MACE-MPA-0 (machine-learned potential) gives Ta₅W in P3̄m1 a unit cell volume of 107.0 Å³ and a number of formula units Z of 1.